{"formula": "C11H7N", "sg": "P21", "xc": "HSE06+D3", "cell volume V [Å³]": 390.3, "number of formula units Z": 2}
{"formula": "Ba-Pt-Sn compound Ba₂PtSn₆", "sg": "#164", "xc": "DFT-r2SCAN", "cell volume V [Å³]": 263.2, "number of formula units Z": 1}
{"formula": "iron scandium ruthenium telluride (FeSc₂RuTe₆)", "sg": "#148", "xc": "r²SCAN+rVV10", "cell volume V (hexagonal axes, Z = 24) [Å³]": 6190}
{"formula": "Rb₂Po", "sg": "#139", "xc": "DFT-PBEsol", "cell volume V [Å³]": 319.9, "number of formula units Z": 2, "volume per atom [Å³]": 53.31}